With r²SCAN, we obtain for Ti3InN (Pm-3m) a unit cell volume of 73.80 Å³ and a number of atoms in the cell of 5. Calculations on MnTaO4 (P-1, triclinic) with r²SCAN yield a volume of the conventional unit cell of 131.9 Å³, a number of atoms in the cell of 12 and a volume per atom of 10.99 Å³. With MACE-MPA-0 (machine-learned potential), we obtain for Au4Sn (I4/m, tetragonal) a conventional cell volume (10 atoms) of 193.2 Å³. Calculations on α-Cu3V2O8 with r2SCAN+U yield a volume of the unit cell (13 atoms) of 155.1 Å³.